r²SCAN predicts that orthorhombic La<sub>2</sub>WO<sub>6</sub> (Pmn2<sub>1</sub>) (calculated at 300 K) has a third-order anharmonic force in classically sampled thermal configurations as a percent of the harmonic force of 14, a percentage contribution of four-phonon processes to the scattering of heat-carrying phonons of 9 and a tunnelling contribution as a percentage of thermal conductivity of 35.
r²SCAN+U predicts that orthorhombic Co<sub>2</sub>O<sub>3</sub> (Pbca) (calculated at 600 K) has a third-order anharmonic force in classically sampled thermal configurations as a percent of the harmonic force of 15, a percentage contribution of four-phonon processes to the scattering of heat-carrying phonons of 2 and a tunnelling contribution as a percentage of thermal conductivity of 5.
r²SCAN+U gives colquiriite-type LiCaCrF<sub>6</sub> (calculated at 300 K) a third-order anharmonic force in classically sampled thermal configurations as a percent of the harmonic force of 19, a percentage contribution of four-phonon processes to the scattering of heat-carrying phonons of 8 and a tunnelling contribution as a percentage of thermal conductivity of 14.
r²SCAN predicts that tetragonal NdBi<sub>2</sub>O<sub>4</sub>I (P4/mmm) (calculated at 600 K) has a third-order anharmonic force in classically sampled thermal configurations as a percent of the harmonic force of 23, a percentage contribution of four-phonon processes to the scattering of heat-carrying phonons of 22 and a tunnelling contribution as a percentage of thermal conductivity of 12.
r²SCAN gives triclinic Ga<sub>2</sub>O(PO<sub>4</sub>) (P-1) (calculated at 300 K) a third-order anharmonic force in classically sampled thermal configurations as a percent of the harmonic force of 13, a percentage contribution of four-phonon processes to the scattering of heat-carrying phonons of 20 and a tunnelling contribution as a percentage of thermal conductivity of 17.
r²SCAN gives La3ZnAlS7 (P63) (at 600 K) a third-order anharmonic force in classically sampled thermal configurations as a percent of the harmonic force of 25, a percentage contribution of four-phonon processes to the scattering of heat-carrying phonons of 14 and a tunnelling contribution as a percentage of thermal conductivity of 27.
r²SCAN+U predicts that Al2CrO5 (C2/c) (at 600 K) has a third-order anharmonic force in classically sampled thermal configurations as a percent of the harmonic force of 17, a percentage contribution of four-phonon processes to the scattering of heat-carrying phonons of 8 and a tunnelling contribution as a percentage of thermal conductivity of 15.
r²SCAN+U predicts that ZnCoSnO4 (Imma) (at 300 K) has a third-order anharmonic force in classically sampled thermal configurations as a percent of the harmonic force of 16, a percentage contribution of four-phonon processes to the scattering of heat-carrying phonons of 4 and a tunnelling contribution as a percentage of thermal conductivity of 2.
r²SCAN+rVV10 predicts that trigonal Ca<sub>2</sub>Ga<sub>2</sub>O<sub>2</sub>Se<sub>3</sub> (P-3m1) (calculated at 300 K) has a third-order anharmonic force in classically sampled thermal configurations as a percent of the harmonic force of 19, a percentage contribution of four-phonon processes to the scattering of heat-carrying phonons of 6 and a tunnelling contribution as a percentage of thermal conductivity of 2.
r²SCAN gives Ba2GaTaO6 (Fm-3m) (at 600 K) a third-order anharmonic force in classically sampled thermal configurations as a percent of the harmonic force of 20, a percentage contribution of four-phonon processes to the scattering of heat-carrying phonons of 10 and a tunnelling contribution as a percentage of thermal conductivity of 15.
r²SCAN+U predicts that perovskite SmMnO<sub>3</sub> (calculated at 600 K) has a third-order anharmonic force in classically sampled thermal configurations as a percent of the harmonic force of 21, a percentage contribution of four-phonon processes to the scattering of heat-carrying phonons of 9 and a tunnelling contribution as a percentage of thermal conductivity of 18.
r²SCAN gives tetragonal Mg<sub>2</sub>ZnN<sub>2</sub> (I4/mmm) (calculated at 600 K) a third-order anharmonic force in classically sampled thermal configurations as a percent of the harmonic force of 22, a percentage contribution of four-phonon processes to the scattering of heat-carrying phonons of 13 and a tunnelling contribution as a percentage of thermal conductivity of 5.
r²SCAN gives α-B<sub>2</sub>O<sub>3</sub> (P3<sub>1</sub>21) (calculated at 300 K) a third-order anharmonic force in classically sampled thermal configurations as a percent of the harmonic force of 12, a percentage contribution of four-phonon processes to the scattering of heat-carrying phonons of 14 and a tunnelling contribution as a percentage of thermal conductivity of 4.
r²SCAN+rVV10 predicts that monoclinic HfTiS<sub>4</sub> (C2/m) (calculated at 300 K) has a third-order anharmonic force in classically sampled thermal configurations as a percent of the harmonic force of 17, a percentage contribution of four-phonon processes to the scattering of heat-carrying phonons of 14 and a tunnelling contribution as a percentage of thermal conductivity of 7.
r²SCAN+rVV10 predicts that tetragonal MgGaAlSe<sub>4</sub> (I-4) (calculated at 600 K) has a third-order anharmonic force in classically sampled thermal configurations as a percent of the harmonic force of 25, a percentage contribution of four-phonon processes to the scattering of heat-carrying phonons of 14 and a tunnelling contribution as a percentage of thermal conductivity of 3.
r²SCAN predicts that δ′-NbN (calculated at 300 K) has a third-order anharmonic force in classically sampled thermal configurations as a percent of the harmonic force of 10, a percentage contribution of four-phonon processes to the scattering of heat-carrying phonons of 6 and a tunnelling contribution as a percentage of thermal conductivity of 0.00.
r²SCAN+rVV10 gives monoclinic OsO<sub>3</sub>F<sub>2</sub> (P2<sub>1</sub>/c) (calculated at 300 K) a third-order anharmonic force in classically sampled thermal configurations as a percent of the harmonic force of 13, a percentage contribution of four-phonon processes to the scattering of heat-carrying phonons of 16 and a tunnelling contribution as a percentage of thermal conductivity of 16.
r²SCAN predicts that monoclinic NbP<sub>2</sub>O<sub>7</sub> (P2<sub>1</sub>) (calculated at 300 K) has a third-order anharmonic force in classically sampled thermal configurations as a percent of the harmonic force of 13, a percentage contribution of four-phonon processes to the scattering of heat-carrying phonons of 23 and a tunnelling contribution as a percentage of thermal conductivity of 14.
r²SCAN gives tetragonal Zn<sub>2</sub>SiS<sub>4</sub> (I-42m) (calculated at 600 K) a third-order anharmonic force in classically sampled thermal configurations as a percent of the harmonic force of 23, a percentage contribution of four-phonon processes to the scattering of heat-carrying phonons of 20 and a tunnelling contribution as a percentage of thermal conductivity of 3.
r²SCAN gives perrierite-type Sr<sub>4</sub>Ti<sub>5</sub>Si<sub>4</sub>O<sub>22</sub> (C2/m) (calculated at 600 K) a third-order anharmonic force in classically sampled thermal configurations as a percent of the harmonic force of 20, a percentage contribution of four-phonon processes to the scattering of heat-carrying phonons of 18 and a tunnelling contribution as a percentage of thermal conductivity of 43.
r²SCAN predicts that monoclinic Zn<sub>2</sub>TeO<sub>5</sub> (C2/c) (calculated at 600 K) has a third-order anharmonic force in classically sampled thermal configurations as a percent of the harmonic force of 20, a percentage contribution of four-phonon processes to the scattering of heat-carrying phonons of 25 and a tunnelling contribution as a percentage of thermal conductivity of 35.
r²SCAN gives ZnIn2O4 (Pnma) (at 600 K) a third-order anharmonic force in classically sampled thermal configurations as a percent of the harmonic force of 25, a percentage contribution of four-phonon processes to the scattering of heat-carrying phonons of 12 and a tunnelling contribution as a percentage of thermal conductivity of 19.
r²SCAN predicts that orthorhombic BaSi2 (Pnma) (at 300 K) has a third-order anharmonic force in classically sampled thermal configurations as a percent of the harmonic force of 20, a percentage contribution of four-phonon processes to the scattering of heat-carrying phonons of 5 and a tunnelling contribution as a percentage of thermal conductivity of 7.
r²SCAN gives orthorhombic BiMnS<sub>2</sub>Cl (Pnma) (calculated at 300 K) a third-order anharmonic force in classically sampled thermal configurations as a percent of the harmonic force of 18, a percentage contribution of four-phonon processes to the scattering of heat-carrying phonons of 9 and a tunnelling contribution as a percentage of thermal conductivity of 16.
r²SCAN gives trigonal BiAlTeO<sub>6</sub> (P-31c) (calculated at 600 K) a third-order anharmonic force in classically sampled thermal configurations as a percent of the harmonic force of 17, a percentage contribution of four-phonon processes to the scattering of heat-carrying phonons of 11 and a tunnelling contribution as a percentage of thermal conductivity of 17.
r²SCAN gives tetragonal Cu<sub>6</sub>TaVS<sub>8</sub> (P-4m2) (calculated at 600 K) a third-order anharmonic force in classically sampled thermal configurations as a percent of the harmonic force of 27, a percentage contribution of four-phonon processes to the scattering of heat-carrying phonons of 19 and a tunnelling contribution as a percentage of thermal conductivity of 6.
r²SCAN gives orthorhombic InGa<sub>2</sub>N<sub>3</sub> (Cmc2<sub>1</sub>) (calculated at 600 K) a third-order anharmonic force in classically sampled thermal configurations as a percent of the harmonic force of 21, a percentage contribution of four-phonon processes to the scattering of heat-carrying phonons of 8 and a tunnelling contribution as a percentage of thermal conductivity of 1.
r²SCAN predicts that orthorhombic Sr<sub>4</sub>MgSi<sub>2</sub>N<sub>6</sub> (Fddd) (calculated at 600 K) has a third-order anharmonic force in classically sampled thermal configurations as a percent of the harmonic force of 20, a percentage contribution of four-phonon processes to the scattering of heat-carrying phonons of 17 and a tunnelling contribution as a percentage of thermal conductivity of 22.
r²SCAN gives monoclinic Ba<sub>2</sub>Cu(BO<sub>3</sub>)<sub>2</sub> (C2/m) (calculated at 600 K) a third-order anharmonic force in classically sampled thermal configurations as a percent of the harmonic force of 21, a percentage contribution of four-phonon processes to the scattering of heat-carrying phonons of 27 and a tunnelling contribution as a percentage of thermal conductivity of 21.
r²SCAN+rVV10 predicts that rhombohedral BiScTe<sub>3</sub> (R3m) (calculated at 300 K) has a third-order anharmonic force in classically sampled thermal configurations as a percent of the harmonic force of 20, a percentage contribution of four-phonon processes to the scattering of heat-carrying phonons of 8 and a tunnelling contribution as a percentage of thermal conductivity of 2.
r²SCAN gives tetragonal Hf<sub>2</sub>Si (I4/mcm) (calculated at 300 K) a third-order anharmonic force in classically sampled thermal configurations as a percent of the harmonic force of 11, a percentage contribution of four-phonon processes to the scattering of heat-carrying phonons of 18 and a tunnelling contribution as a percentage of thermal conductivity of 0.00.
r²SCAN predicts that rhombohedral MgHfO<sub>3</sub> (R-3) (calculated at 300 K) has a third-order anharmonic force in classically sampled thermal configurations as a percent of the harmonic force of 14, a percentage contribution of four-phonon processes to the scattering of heat-carrying phonons of 4 and a tunnelling contribution as a percentage of thermal conductivity of 3.